Simulation summary

formula  space group  theory  result
tetragonal Ca4GeS5  No. 79  DFT (r2SCAN)  cell volume per atom 22.8 Å³ per atom
Pd2N2F3  C2/m  hybrid DFT (HSE06)  size of the largest magnetic moment inside any palladium atomic sphere 0.37 μ_B
hexagonal molybdenum ditelluride (0001) covered by cubic YNiBi(110)  -  r2SCAN+rVV10  W_sep 0.71 J/m²; smallest cross-interface atomic separation 2.54 angstrom; interface dipole -0.51 eV
Al3B3As4Sb2  P3m1  DFT (r2SCAN)  lattice parameter a 3.807 angstrom; lattice parameter c 19.10 angstrom; density ρ 4.546 g cm⁻³; mean nearest-neighbour (NN) spacing 2.289 angstrom